DFT results

Calculations on trigonal HfTiVN$_{3}$ (space group P3m1, trigonal) ((0001) in-plane biaxial strain of +1.6%) with PBEsol yield an average DOS within approximately ±0.2 eV of the Fermi level of 0.518 states/eV per atom, an energy difference ΔE with respect to the unstrained lattice of 7.082 meV/atom and a half-trace of the in-plane stress tensor (compression negative) of 7.040 GPa.
With LDA, we obtain for rhombohedral Li$_{2}$CaAg$_{2}$As$_{2}$ (space group R-3m, rhombohedral) (+1.5% strain applied along the [0001] axis) an average DOS within approximately ±0.2 eV of the Fermi level of 0.121 states/eV per atom.